First-principles data

Task: estimate the DFT (r2SCAN) result for Pd$_2$PtP in Pnma, orthorhombic.
Answer: avg. Bader charge (Pd) 0.04 e, avg. Bader charge (Pt) -0.30 e and avg. Bader charge (P) 0.21 e

Task: estimate the r²SCAN+rVV10 result for CsRb$_4$H$_5$ in Immm, orthorhombic.
Answer: ΔE(VB1–VB2) 0.01 eV

Q: What does PBEsol+DMFT give for BaFeO3 in Pm-3m (-0.75% biaxial strain in the (001) plane)?
A: The largest local d moment surviving at long times in the paramagnet is 3.738 Bohr magnetons and the maximum instantaneous local moment of a d shell is 3.902 Bohr magnetons.

Q: What does r²SCAN+rVV10 give for Nb3VTe8 in P-6m2?
A: The atomic volume is 27.1 Å³ per atom.